Calculated properties

Zn3BeO4 [Pmn2_1]
functional: r2SCAN
44 component of the elastic stiffness tensor in Voigt notation: 54.0 GPa
55 component of the elastic stiffness tensor in Voigt notation: 56.1 GPa
66 component of the elastic stiffness tensor in Voigt notation: 56.2 GPa

RbCu2VS4 [Ama2]
functional: r2SCAN
11 component of the elastic stiffness tensor in Voigt notation: 43.1 GPa
12 component of the elastic stiffness tensor in Voigt notation: 12.3 GPa
13 component of the elastic stiffness tensor in Voigt notation: 11.9 GPa
22 component of the elastic stiffness tensor in Voigt notation: 33.5 GPa
23 component of the elastic stiffness tensor in Voigt notation: 15.1 GPa
33 component of the elastic stiffness tensor in Voigt notation: 90.2 GPa

La4NiIn [P2_1/m]
functional: r2SCAN
44 component of the elastic stiffness tensor in Voigt notation: 5.0 GPa
55 component of the elastic stiffness tensor in Voigt notation: 13.3 GPa
66 component of the elastic stiffness tensor in Voigt notation: 11.4 GPa
15 component of the elastic stiffness tensor in Voigt notation: -3.3 GPa
25 component of the elastic stiffness tensor in Voigt notation: -3.0 GPa
35 component of the elastic stiffness tensor in Voigt notation: -1.7 GPa

PdAg2Al6 [Immm]
functional: r2SCAN
44 component of the elastic stiffness tensor in Voigt notation: 45.2 GPa
55 component of the elastic stiffness tensor in Voigt notation: 24.2 GPa
66 component of the elastic stiffness tensor in Voigt notation: 46.9 GPa

Sr2ScGaTe5 [Cmc21]
functional: r²SCAN+rVV10
44 component of the elastic stiffness tensor in Voigt notation: 15.9 GPa
55 component of the elastic stiffness tensor in Voigt notation: 31.4 GPa
66 component of the elastic stiffness tensor in Voigt notation: 21.2 GPa

Cd4Se3S [Pmn2_1]
functional: r²SCAN+rVV10 and r²SCAN
44 component of the elastic stiffness tensor in Voigt notation: 12.4 GPa
55 component of the elastic stiffness tensor in Voigt notation: 12.5 GPa
66 component of the elastic stiffness tensor in Voigt notation: 13.5 GPa

La5W2O12 [C2/m]
functional: r²SCAN+U
46 component of the elastic stiffness tensor in Voigt notation: 6.2 GPa

NiPd2Te4 [C2/m]
functional: r2SCAN
11 component of the elastic stiffness tensor in Voigt notation: 115 GPa
12 component of the elastic stiffness tensor in Voigt notation: 73.2 GPa
13 component of the elastic stiffness tensor in Voigt notation: 52.1 GPa
22 component of the elastic stiffness tensor in Voigt notation: 136 GPa
23 component of the elastic stiffness tensor in Voigt notation: 58.1 GPa
33 component of the elastic stiffness tensor in Voigt notation: 143 GPa

C15H10F2O [P-1]
functional: r²SCAN+rVV10
45 component of the elastic stiffness tensor in Voigt notation: 0.7 GPa
46 component of the elastic stiffness tensor in Voigt notation: -0.5 GPa
56 component of the elastic stiffness tensor in Voigt notation: 0.3 GPa

Sc4N2S3 [C2/m]
functional: r2SCAN
46 component of the elastic stiffness tensor in Voigt notation: -2.5 GPa

C4H12Cl4FeP [P6_3mc]
functional: r²SCAN+rVV10
11 component of the elastic stiffness tensor in Voigt notation: 14.3 GPa
12 component of the elastic stiffness tensor in Voigt notation: 5.8 GPa
13 component of the elastic stiffness tensor in Voigt notation: 5.2 GPa
33 component of the elastic stiffness tensor in Voigt notation: 16.0 GPa
44 component of the elastic stiffness tensor in Voigt notation: 5.4 GPa

HfCoNiGa [F-43m]
functional: r2SCAN
11 component of the elastic stiffness tensor in Voigt notation: 247 GPa
12 component of the elastic stiffness tensor in Voigt notation: 132 GPa
44 component of the elastic stiffness tensor in Voigt notation: 108 GPa

Sr3Au4Sn7 [C2/m]
functional: r2SCAN
44 component of the elastic stiffness tensor in Voigt notation: 32.1 GPa
55 component of the elastic stiffness tensor in Voigt notation: 20.6 GPa
66 component of the elastic stiffness tensor in Voigt notation: 26.2 GPa
15 component of the elastic stiffness tensor in Voigt notation: -3.2 GPa
25 component of the elastic stiffness tensor in Voigt notation: -0.8 GPa
35 component of the elastic stiffness tensor in Voigt notation: -1.1 GPa

Nb3VTe6 [P6_322]
functional: r²SCAN+rVV10
11 component of the elastic stiffness tensor in Voigt notation: 136 GPa
12 component of the elastic stiffness tensor in Voigt notation: 37.7 GPa
13 component of the elastic stiffness tensor in Voigt notation: 39.6 GPa
33 component of the elastic stiffness tensor in Voigt notation: 97.1 GPa
44 component of the elastic stiffness tensor in Voigt notation: 58.8 GPa

Mn2NbSe6 [C2/m]
functional: r²SCAN+rVV10
46 component of the elastic stiffness tensor in Voigt notation: 5.0 GPa

Y4BiSb2Se [P2/m]
functional: r²SCAN+rVV10
44 component of the elastic stiffness tensor in Voigt notation: 58.0 GPa
55 component of the elastic stiffness tensor in Voigt notation: 57.9 GPa
66 component of the elastic stiffness tensor in Voigt notation: 43.3 GPa
15 component of the elastic stiffness tensor in Voigt notation: -20.0 GPa
25 component of the elastic stiffness tensor in Voigt notation: 19.7 GPa
35 component of the elastic stiffness tensor in Voigt notation: 0.3 GPa

Ca2In3Sn4 [C2/m]
functional: r2SCAN
46 component of the elastic stiffness tensor in Voigt notation: -6.5 GPa

Cr2CN [Pmm2]
functional: r2SCAN
11 component of the elastic stiffness tensor in Voigt notation: 917 GPa
12 component of the elastic stiffness tensor in Voigt notation: 131 GPa
13 component of the elastic stiffness tensor in Voigt notation: 128 GPa
22 component of the elastic stiffness tensor in Voigt notation: 639 GPa
23 component of the elastic stiffness tensor in Voigt notation: 140 GPa
33 component of the elastic stiffness tensor in Voigt notation: 684 GPa

Hf2GaSi [P21/m]
functional: r2SCAN
11 component of the elastic stiffness tensor in Voigt notation: 300 GPa
12 component of the elastic stiffness tensor in Voigt notation: 69.8 GPa
13 component of the elastic stiffness tensor in Voigt notation: 87.6 GPa
22 component of the elastic stiffness tensor in Voigt notation: 262 GPa
23 component of the elastic stiffness tensor in Voigt notation: 106 GPa
33 component of the elastic stiffness tensor in Voigt notation: 223 GPa

C4H5IN4O2 [P-1]
functional: r²SCAN+rVV10
44 component of the elastic stiffness tensor in Voigt notation: 8.0 GPa
55 component of the elastic stiffness tensor in Voigt notation: 9.5 GPa
66 component of the elastic stiffness tensor in Voigt notation: 6.0 GPa
14 component of the elastic stiffness tensor in Voigt notation: -1.8 GPa
15 component of the elastic stiffness tensor in Voigt notation: -1.1 GPa
16 component of the elastic stiffness tensor in Voigt notation: 0.1 GPa

CsTmP4O12·6H2O [C2/c]
functional: r2SCAN
11 component of the elastic stiffness tensor in Voigt notation: 47.0 GPa
12 component of the elastic stiffness tensor in Voigt notation: 21.3 GPa
13 component of the elastic stiffness tensor in Voigt notation: 19.7 GPa
22 component of the elastic stiffness tensor in Voigt notation: 35.4 GPa
23 component of the elastic stiffness tensor in Voigt notation: 22.2 GPa
33 component of the elastic stiffness tensor in Voigt notation: 87.3 GPa

LaAuSnTe3 [P2_1/m]
functional: r²SCAN+rVV10
44 component of the elastic stiffness tensor in Voigt notation: 17.2 GPa
55 component of the elastic stiffness tensor in Voigt notation: 15.9 GPa
66 component of the elastic stiffness tensor in Voigt notation: 41.3 GPa
15 component of the elastic stiffness tensor in Voigt notation: -7.3 GPa
25 component of the elastic stiffness tensor in Voigt notation: -3.1 GPa
35 component of the elastic stiffness tensor in Voigt notation: -10.7 GPa

YSc2AlS6 [R3]
functional: r2SCAN
11 component of the elastic stiffness tensor in Voigt notation: 137 GPa
12 component of the elastic stiffness tensor in Voigt notation: 69.4 GPa
13 component of the elastic stiffness tensor in Voigt notation: 61.4 GPa
33 component of the elastic stiffness tensor in Voigt notation: 132 GPa
44 component of the elastic stiffness tensor in Voigt notation: 43.8 GPa
14 component of the elastic stiffness tensor in Voigt notation: -3.3 GPa

C5H7BClNO2 [Pc]
functional: r²SCAN+rVV10
11 component of the elastic stiffness tensor in Voigt notation: 31.3 GPa
12 component of the elastic stiffness tensor in Voigt notation: 18.1 GPa
13 component of the elastic stiffness tensor in Voigt notation: 12.6 GPa
22 component of the elastic stiffness tensor in Voigt notation: 29.4 GPa
23 component of the elastic stiffness tensor in Voigt notation: 6.3 GPa
33 component of the elastic stiffness tensor in Voigt notation: 24.6 GPa

C12H12CoO6 [P2_1/c]
functional: r²SCAN+rVV10
11 component of the elastic stiffness tensor in Voigt notation: 121 GPa
12 component of the elastic stiffness tensor in Voigt notation: 37.3 GPa
13 component of the elastic stiffness tensor in Voigt notation: 38.2 GPa
22 component of the elastic stiffness tensor in Voigt notation: 36.3 GPa
23 component of the elastic stiffness tensor in Voigt notation: 25.3 GPa
33 component of the elastic stiffness tensor in Voigt notation: 37.3 GPa

Ba2Bi2O2Te3 [C2/m]
functional: r²SCAN+rVV10
11 component of the elastic stiffness tensor in Voigt notation: 50.1 GPa
12 component of the elastic stiffness tensor in Voigt notation: 29.7 GPa
13 component of the elastic stiffness tensor in Voigt notation: 21.8 GPa
22 component of the elastic stiffness tensor in Voigt notation: 77.6 GPa
23 component of the elastic stiffness tensor in Voigt notation: 16.1 GPa
33 component of the elastic stiffness tensor in Voigt notation: 74.4 GPa

36H-SiC [P3m1]
functional: r2SCAN
11 component of the elastic stiffness tensor in Voigt notation: 523 GPa
12 component of the elastic stiffness tensor in Voigt notation: 110 GPa
13 component of the elastic stiffness tensor in Voigt notation: 51.7 GPa
33 component of the elastic stiffness tensor in Voigt notation: 575 GPa
44 component of the elastic stiffness tensor in Voigt notation: 175 GPa
14 component of the elastic stiffness tensor in Voigt notation: -0.1 GPa

Pt2AuIn [P4/mmm]
functional: r2SCAN
11 component of the elastic stiffness tensor in Voigt notation: 255 GPa
12 component of the elastic stiffness tensor in Voigt notation: 146 GPa
13 component of the elastic stiffness tensor in Voigt notation: 167 GPa
33 component of the elastic stiffness tensor in Voigt notation: 254 GPa
44 component of the elastic stiffness tensor in Voigt notation: 76.2 GPa
66 component of the elastic stiffness tensor in Voigt notation: 74.0 GPa

Ni15O28 [P1]
functional: r²SCAN+U
24 component of the elastic stiffness tensor in Voigt notation: 13.4 GPa
25 component of the elastic stiffness tensor in Voigt notation: -7.8 GPa
26 component of the elastic stiffness tensor in Voigt notation: -64.9 GPa
34 component of the elastic stiffness tensor in Voigt notation: 32.2 GPa
35 component of the elastic stiffness tensor in Voigt notation: 26.8 GPa
36 component of the elastic stiffness tensor in Voigt notation: -28.4 GPa

BiIn2AlS6 [C2/c]
functional: r²SCAN+rVV10
46 component of the elastic stiffness tensor in Voigt notation: 5.4 GPa

Nd(HF)(BF4)2F [P21/m]
functional: r2SCAN
11 component of the elastic stiffness tensor in Voigt notation: 58.2 GPa
12 component of the elastic stiffness tensor in Voigt notation: 28.4 GPa
13 component of the elastic stiffness tensor in Voigt notation: 31.6 GPa
22 component of the elastic stiffness tensor in Voigt notation: 79.3 GPa
23 component of the elastic stiffness tensor in Voigt notation: 43.4 GPa
33 component of the elastic stiffness tensor in Voigt notation: 62.9 GPa

Sr2AlVO5 [Ima2]
functional: r²SCAN+U
11 component of the elastic stiffness tensor in Voigt notation: 186 GPa
12 component of the elastic stiffness tensor in Voigt notation: 99.9 GPa
13 component of the elastic stiffness tensor in Voigt notation: 80.6 GPa
22 component of the elastic stiffness tensor in Voigt notation: 246 GPa
23 component of the elastic stiffness tensor in Voigt notation: 84.8 GPa
33 component of the elastic stiffness tensor in Voigt notation: 261 GPa